Calculations on C2H8MgN2O4S2 [P21/c] (at 8 GPa) with r2SCAN+D3(BJ) (remark: doubtful) yield a hole mass (harmonic mean over directions) of 3.213 m_e.
Calculations on LaTaSe4 [No. 36] with r²SCAN (remark: doubtful) yield a hole mass (harmonic mean over directions) of 0.793 m_e.
Calculations on Ag4TiTe4 [No. 121] with GGA-PBEsol yield a hole mass (harmonic mean over directions) of 0.702 m_e, a shear modulus (Hill average) of 15.19 GPa, a Young's modulus (Hill average) of 41.22 GPa, an elastic constant C11 of 64.37 GPa and an elastic constant C12 of 37.83 GPa.
Calculations on Ca5Mg3Si4 [No. 215] with GGA-PBEsol (remark: doubtful) yield a hole mass (harmonic mean over directions) of 2.889 m_e.
With r²SCAN, we obtain for Cu2InAlS2Se2 [No. 1] (pressure: 3 GPa) a hole mass (harmonic mean over directions) of 0.503 m_e.
Calculations on ScY6GaN8 [No. 156] with LDA yield a hole mass (harmonic mean over directions) of 0.315 m_e.
Calculations on an atomically thin sheet of PbZnTe2 [No. 156] (2-layer slab) with GGA-PBEsol yield a hole mass (harmonic mean over directions) of 0.791 m_e.
Calculations on O3-sodium cobalt oxide [No. 166] with LDA yield a hole mass (harmonic mean over directions) of 4.193 m_e.
With GGA-PBEsol, we obtain for Mg3ZnPb2S4Se2 [P1] (-1.5% biaxial strain in the (001) plane) a hole mass (harmonic mean over directions) of 1.162 m_e, an energy relative to the unstrained cell of 1.550 meV/atom and a mean in-plane stress, positive in tension of -0.595 GPa.
With r2SCAN+SOC, we obtain for Tl2PbI4 [No. 12] a hole mass (harmonic mean over directions) of 0.477 m_e.
With GGA-PBEsol, we obtain for rhombohedral LAO [No. 167] ([0001], [11-20] shear strain component = +1.5%) a hole mass (harmonic mean over directions) of 1.521 m_e, a median energy of the optical transitions of 8.836 eV, an energy relative to the unstrained cell of 0.843 meV/atom and a shear stress of 1.742 GPa.
Calculations on In2AlN3 [No. 156] with LDA yield a hole mass (harmonic mean over directions) of 0.240 m_e.
Calculations on magnesium cyanamide (MgCN2) [No. 166] with rev-vdW-DF2 yield a hole mass (harmonic mean over directions) of 1.193 m_e.
With r²SCAN, we obtain for Au2CdHfSe2Te2 [Fmm2] a hole mass (harmonic mean over directions) of 0.505 m_e.
With rVV10, we obtain for CH3Cl3Sn [Pnma] (at 2 GPa) (remark: doubtful) a hole mass (harmonic mean over directions) of 1.339 m_e.
With optB88-vdW, we obtain for PbSnSSe [No. 8] a hole mass (harmonic mean over directions) of 0.331 m_e.
With LDA, we obtain for Cd2P2O7 [C2/m] a hole mass (harmonic mean over directions) of 1.474 m_e.
Calculations on MgIn2SnAs4 [No. 121] with r²SCAN yield a hole mass (harmonic mean over directions) of 0.121 m_e.
With rVV10, we obtain for C4H4FN3O [No. 14] (pressure: 4 GPa) a hole mass (harmonic mean over directions) of 3.760 m_e.
Calculations on NaAuHPS4 [P1] with WC yield a hole mass (harmonic mean over directions) of 1.070 m_e.
Calculations on Mg2Cd3S2Se3 [No. 160] with GGA-PBEsol yield a hole mass (harmonic mean over directions) of 0.315 m_e.
With r²SCAN, we obtain for In2Ga2AlSb5 [C222] a hole mass (harmonic mean over directions) of 0.075 m_e and an energy relative to the I-4m2 order of -0.359 meV/atom.
Calculations on SnP2O6F2 [No. 147] with HSEsol (remark: doubtful) yield a hole mass (harmonic mean over directions) of 3.146 m_e.
With BLYP, we obtain for hexagonal lanthana (ε_[11-20] = -2%, uniaxial) a hole mass (harmonic mean over directions) of 1.407 m_e.
With GGA-PBEsol, we obtain for SrInGeH [No. 156] a hole mass (harmonic mean over directions) of 1.265 m_e.
With LAK, we obtain for Ca2GaIO6 [No. 146] a hole mass (harmonic mean over directions) of 3.280 m_e.
Calculations on Li3VS3Se [No. 160] with vdW-DF3-opt1 (remark: doubtful) yield a hole mass (harmonic mean over directions) of 1.776 m_e.
With LDA, we obtain for Tl2PbBr2I2 [C2/m] (remark: doubtful) a hole mass (harmonic mean over directions) of 1.071 m_e.
With TM, we obtain for HgTlAlSeTe3 [No. 1] a hole mass (harmonic mean over directions) of 0.230 m_e.
Calculations on Cs4KCuO2S [P4/mmm] with r²SCAN (remark: doubtful) yield a hole mass (harmonic mean over directions) of 2.215 m_e.
With WC, we obtain for K2TeF2Cl4 [No. 139] a hole mass (harmonic mean over directions) of 1.802 m_e.
With r2SCAN+rVV10, we obtain for C6H18Br2N2Pd [No. 12] (remark: doubtful) a hole mass (harmonic mean over directions) of 3.801 m_e.